r2SCAN predicts that Sr6YRhB6O18 (R-3, rhombohedral) has a distance to the next valence band of 0.00 eV. r2SCAN predicts that Mg4B6O13 (I-43m, cubic) has a distance to the next valence band of 0.00 eV.